Q: What does MS0 give for MgPt<sub>2</sub>Al [P4/mmm]?
A: The cell volume (Z = 1) is 58.79 Å³ and the volume per atom is 14.70 Å³.